Computed values

formula, space group, method, remark, magnetic moment per formula unit [μB]
orthorhombic perovskite GaPrO3, -, r²SCANh, 4f moments left out, 0.00
tetragonal RuRb2Cl4Br2, I4/mmm, DFT (PBEsol), other calculations of this phase find no net moment, 2.00
trigonal V5Mg4O9, P-31m, r2SCAN meta-GGA, -, 0.00
orthorhombic CrTe5, Cmcm, r²SCAN+rVV10, another spin order may be lower, 2.09
triclinic Fe2(CH4N2S)2(NO)4(S2O3), P-1, r²SCAN+rVV10, -, 0.00
rhombohedral SnSr3Te4, R-3m, r²SCAN+rVV10, -, 0.00
t-ZrO2, -, r²SCANh, -, 0.00
hexagonal Zn3Rh6Gd, P6/mmm, r2SCAN meta-GGA, -, 5.39
NbGe2, P6222, revTPSS, -, 0.00
orthorhombic ScMgCsSe3, Cmcm, r2SCAN meta-GGA, -, 0.00
tetragonal Al8Cu4U, I4/mmm, PBEsol+SOC, other calculations of this phase find no net moment, 2.51
tetragonal BiYO2Br2, P4/nmm, r²SCAN+rVV10, -, 0.00
TiB12, Fm-3m, DFT (PBE), -, 0.00
orthorhombic Mo2TiH6, Immm, r2SCAN meta-GGA, -, 0.00
marcasite CoN2, -, r2SCAN meta-GGA, the magnetic order is undecided, 0.59
tetragonal PuOF, P4/nmm, PBEsol+U, other calculations of this phase find no net moment, 5.00